Calculated properties

| Compound | Space group | Method | Remark | Result |
|---|---|---|---|---|
| simple cubic bismuth | - | LDA | - | cell volume (1 atom) 32.79 Å³; volume per atom 32.79 Å³ |
| Sn2Hg4Se3Te3 | Cm | PBE | - | volume of the conventional unit cell 667.1 Å³; number of formula units Z 2 |
| B1 lanthanum monoselenide | - | r2SCAN | - | volume of the unit cell (8 atoms) 227.6 Å³ |
| ErPdSb | F-43m | r2SCAN0 | - | unit cell volume (12 atoms) 273.5 Å³ |
| LuCuGe | P6_3/mmc | PET-OMAD-S (machine-learned potential) | - | cell volume 105.0 Å³; number of formula units Z 2; volume per atom 17.50 Å³ |
| TlF | P63/mmc | r2SCAN+rVV10 | - | cell volume 100.2 Å³; number of formula units Z 2 |
| BeCo2O3 | Imm2 | MACE-MPA-0 (machine-learned potential) | not the ground state | volume of the unit cell (12 atoms) 124.2 Å³ |
| Zr2AgAuCd4 | Amm2 | r2SCAN | - | conventional cell volume 324.2 Å³; number of atoms in the cell 16; volume per atom 20.26 Å³ |
| BaCaMgP2 | Cmc2_1 | r2SCAN+rVV10 | - | cell volume V (Z = 4) 524.0 Å³ |
| TaNi3 | Pmmn | PET-OMat-S (machine-learned potential) | - | unit cell volume (Z = 2) 98.26 Å³ |
| ZrTaNbN3 | Imm2 | PBE | - | volume of the conventional unit cell (12 atoms) 134.7 Å³; volume per atom 11.23 Å³ |
| SnTiO4 | Pmn21 | rigid-ion Morse (force field) | - | unit cell volume 134.4 Å³; number of formula units Z 2 |
| HfSi2S6 | P-31m | r2SCAN+D3(BJ) | - | unit cell volume 179.3 Å³; number of atoms in the cell 9 |
| KTlAu2I4 | I222 | PET-OMAD-S (machine-learned potential) | - | unit cell volume 584.6 Å³; number of formula units Z 2 |
| L12 MnPt3 | Pm-3m | PBEsol | - | volume of the unit cell (4 atoms) 57.92 Å³ |
| Nb4Rh4SbP3 | P-43m | SOGGA | - | volume of the conventional unit cell 202.6 Å³; number of formula units Z 1 |
| Mg2YTaO6 | R3 | PBEsol | - | conventional cell volume (hexagonal axes, Z = 3) 346.9 Å³; volume per atom 11.56 Å³ |
| Y4HfZrP6 | Cmmm | HSE06 | - | cell volume V 500.1 Å³; number of formula units Z 2 |
| hexagonal gallium(II) telluride | P6_3/mmc | HSE06+D3 | - | cell volume (Z = 4) 230.6 Å³ |
| Hf2SnH | I4/mcm | PBEsol | - | cell volume V 263.4 Å³; number of formula units Z 4 |
| LaMg6Ga2 | P4/mmm | r2SCAN | - | cell volume V 204.9 Å³; number of atoms in the cell 9; volume per atom 22.77 Å³ |
| MgPb4Se2Te3 | I-4m2 | PET-MAD-S 1.6 (machine-learned potential) | - | unit cell volume 795.4 Å³; number of formula units Z 2 |
| Pb2FeTaO6 (lead iron tantalate) | Pmm2 | MACE-MPA-0 (machine-learned potential) | not the ground state | cell volume V (Z = 1) 136.0 Å³; volume per atom 13.60 Å³ |
| FeRu5Sn6 | C2/m | PBEsol | - | cell volume (Z = 2) 457.8 Å³ |
| YAu2 | I4/mmm | r2SCAN | - | unit-cell volume (Z = 2) 125.2 Å³ |
| Rb3AlCl6 | P2_1/c | r2SCAN+rVV10 | - | unit cell volume (Z = 2) 592.0 Å³ |
| BaAgO2 | P4/mmm | r2SCAN-L | - | cell volume V (Z = 1) 67.36 Å³ |
| Ta2NbN3 | P-6m2 | PBEsol | - | cell volume V 127.2 Å³; number of atoms in the cell 12 |
| Al2TaC3 | P-3m1 | LDA | - | conventional cell volume 60.10 Å³; number of atoms in the cell 6; volume per atom 10.02 Å³ |
| ScZrIr2 | P4/mmm | PBEsol | - | conventional cell volume (Z = 1) 67.22 Å³ |
| HfTi3Ru2Pt2Sb4 | C2 | PBEsol | - | cell volume V (24 atoms) 466.7 Å³ |
| Mg2Be4Se3Te3 | P3m1 | PET-OMat-S (machine-learned potential) | - | volume of the conventional unit cell 279.7 Å³; number of formula units Z 1 |